Task: estimate the r2SCAN+rVV10 result for strontium bismuth antimonide (SrBiSb) in #63.
Answer: cell volume V (12 atoms) 386.6 Å³

Q: What does PET-OMat-S (machine-learned potential) give for silver bismuth sulfide (AgBiS2) in #38?
A: The cell volume V is 187.7 Å³ and the number of atoms in the cell is 8.